formula; symmetry; system; method; result
CaBeAl2Si; I4mm; -; a learned potential, harmonic, on a structure that the potential relaxed and DFT didn't; "upper edge divided by lower edge of the lowest-frequency gap in the phonon spectrum computed with a machine-learning force field (1 without a gap) 1.17; zero-point vibrational energy (ZPVE) from a machine-learning interatomic potential 51.5 meV/atom; harmonic lattice entropy at 298 K from ML force field phonons 110.5 J/(mol K)"
LaPd3Be2; P6/mmm; -; a learned potential, harmonic, on a structure that the potential relaxed and DFT didn't; "upper edge divided by lower edge of the lowest-frequency gap in the phonon spectrum computed with a machine-learning force field (1 without a gap) 1.4; zero-point vibrational energy (ZPVE) from a machine-learning interatomic potential 41.4 meV/atom; harmonic lattice entropy at 298 K from ML force field phonons 184.2 J/(mol K)"
Ba2BiF; P4/nmm; -; PET-MAD, harmonic (on a structure that the potential relaxed and DFT didn't); "upper edge divided by lower edge of the lowest-frequency gap in the phonon spectrum computed with a machine-learning force field (1 without a gap) 1.34; zero-point vibrational energy (ZPVE) from a machine-learning interatomic potential 20.3 meV/atom; harmonic lattice entropy at 298 K from ML force field phonons 184.0 J/(mol K); lattice specific heat Cv at 298 K (harmonic phonons, ML potential) 96.8 J/(mol K)"
BaCd2Pb2; I4/mmm; element: Ba; a learned potential, harmonic, on a structure that the potential relaxed and DFT didn't; "upper edge divided by lower edge of the lowest-frequency gap in the phonon spectrum computed with a machine-learning force field (1 without a gap) 1.5; zero-point vibrational energy (ZPVE) from a machine-learning interatomic potential 13.9 meV/atom; harmonic lattice entropy at 298 K from ML force field phonons 267.5 J/(mol K); average vibrational frequency of Ba from a machine-learning potential 62 cm⁻¹; √⟨u²⟩ per Cartesian direction for Ba at T = 298 K (machine-learned force field) 0.139 Å"
LaGdN6H12; R-3; -; PET-OMat, harmonic (on a structure that the potential relaxed and DFT didn't); "upper edge divided by lower edge of the lowest-frequency gap in the phonon spectrum computed with a machine-learning force field (1 without a gap) 1.11; zero-point vibrational energy (ZPVE) from a machine-learning interatomic potential 192.7 meV/atom; harmonic lattice entropy at 298 K from ML force field phonons 348 J/(mol K); lattice specific heat Cv at 298 K (harmonic phonons, ML potential) 284 J/(mol K)"
CaMgOsH6; F-43m; element: H; PET-MAD, harmonic (on a structure that the potential relaxed and DFT didn't); "upper edge divided by lower edge of the lowest-frequency gap in the phonon spectrum computed with a machine-learning force field (1 without a gap) 1.07; zero-point vibrational energy (ZPVE) from a machine-learning interatomic potential 147.0 meV/atom; harmonic lattice entropy at 298 K from ML force field phonons 123.3 J/(mol K); lattice specific heat Cv at 298 K (harmonic phonons, ML potential) 113.4 J/(mol K); average vibrational frequency of H from a machine-learning potential 1098 cm⁻¹; √⟨u²⟩ per Cartesian direction for H at T = 298 K (machine-learned force field) 0.173 Å"
PbMn2O3(CO3); P1; -; a learned potential, harmonic, on a structure that the potential relaxed and DFT didn't; "upper edge divided by lower edge of the lowest-frequency gap in the phonon spectrum computed with a machine-learning force field (1 without a gap) 1.02; zero-point vibrational energy (ZPVE) from a machine-learning interatomic potential 80.9 meV/atom; harmonic lattice entropy at 298 K from ML force field phonons 213 J/(mol K)"
NaTi2CO2; P-3m1; -; PET-MAD, harmonic (on a structure that the potential relaxed and DFT didn't); "upper edge divided by lower edge of the lowest-frequency gap in the phonon spectrum computed with a machine-learning force field (1 without a gap) 1; zero-point vibrational energy (ZPVE) from a machine-learning interatomic potential 68.2 meV/atom; harmonic lattice entropy at 298 K from ML force field phonons 96.6 J/(mol K); lattice specific heat Cv at 298 K (harmonic phonons, ML potential) 114.6 J/(mol K)"
perovskite CdVO3; Pnma; -; a learned potential, harmonic, on a structure that the potential relaxed and DFT didn't; "upper edge divided by lower edge of the lowest-frequency gap in the phonon spectrum computed with a machine-learning force field (1 without a gap) 1; zero-point vibrational energy (ZPVE) from a machine-learning interatomic potential 62.1 meV/atom; harmonic lattice entropy at 298 K from ML force field phonons 103.5 J/(mol K)"
Ca3MgSiO6; R-3c; element: Ca; a learned potential, harmonic, on a structure that the potential relaxed and DFT didn't; "upper edge divided by lower edge of the lowest-frequency gap in the phonon spectrum computed with a machine-learning force field (1 without a gap) 1; zero-point vibrational energy (ZPVE) from a machine-learning interatomic potential 73.1 meV/atom; harmonic lattice entropy at 298 K from ML force field phonons 170 J/(mol K); average vibrational frequency of Ca from a machine-learning potential 245 cm⁻¹; √⟨u²⟩ per Cartesian direction for Ca at T = 298 K (machine-learned force field) 0.068 Å"
SnNb3S6; R-3m; -; PET-OMat, harmonic (on a structure that the potential relaxed and DFT didn't); "upper edge divided by lower edge of the lowest-frequency gap in the phonon spectrum computed with a machine-learning force field (1 without a gap) 1.16; zero-point vibrational energy (ZPVE) from a machine-learning interatomic potential 40.7 meV/atom; harmonic lattice entropy at 298 K from ML force field phonons 291 J/(mol K); lattice specific heat Cv at 298 K (harmonic phonons, ML potential) 224 J/(mol K)"
KAgSe; P213; element: K; a learned potential, harmonic, on a structure that the potential relaxed and DFT didn't; "upper edge divided by lower edge of the lowest-frequency gap in the phonon spectrum computed with a machine-learning force field (1 without a gap) 1.17; zero-point vibrational energy (ZPVE) from a machine-learning interatomic potential 20.1 meV/atom; harmonic lattice entropy at 298 K from ML force field phonons 136.2 J/(mol K); average vibrational frequency of K from a machine-learning potential 112 cm⁻¹; √⟨u²⟩ per Cartesian direction for K at T = 298 K (machine-learned force field) 0.173 Å"
ErPdB4; I4/mmm; -; a learned potential, harmonic, on a structure that the potential relaxed and DFT didn't; "upper edge divided by lower edge of the lowest-frequency gap in the phonon spectrum computed with a machine-learning force field (1 without a gap) 1.06; zero-point vibrational energy (ZPVE) from a machine-learning interatomic potential 83.8 meV/atom; harmonic lattice entropy at 298 K from ML force field phonons 106.8 J/(mol K)"
CaNi2B2N; I4/mmm; -; a learned potential, harmonic, on a structure that the potential relaxed and DFT didn't; "upper edge divided by lower edge of the lowest-frequency gap in the phonon spectrum computed with a machine-learning force field (1 without a gap) 1.22; zero-point vibrational energy (ZPVE) from a machine-learning interatomic potential 72.8 meV/atom; harmonic lattice entropy at 298 K from ML force field phonons 105.0 J/(mol K)"
K4Y3Cu3S8; C2/m; element: Cu; PET-MAD, harmonic (on a structure that the potential relaxed and DFT didn't); "upper edge divided by lower edge of the lowest-frequency gap in the phonon spectrum computed with a machine-learning force field (1 without a gap) 1.13; zero-point vibrational energy (ZPVE) from a machine-learning interatomic potential 32.2 meV/atom; harmonic lattice entropy at 298 K from ML force field phonons 596 J/(mol K); lattice specific heat Cv at 298 K (harmonic phonons, ML potential) 419 J/(mol K); average vibrational frequency of Cu from a machine-learning potential 126 cm⁻¹"
AuICl2; P3121; -; PET-MAD, harmonic (on a structure that the potential relaxed and DFT didn't); "upper edge divided by lower edge of the lowest-frequency gap in the phonon spectrum computed with a machine-learning force field (1 without a gap) 1.07; zero-point vibrational energy (ZPVE) from a machine-learning interatomic potential 24.1 meV/atom; harmonic lattice entropy at 298 K from ML force field phonons 190.4 J/(mol K); lattice specific heat Cv at 298 K (harmonic phonons, ML potential) 94.8 J/(mol K)"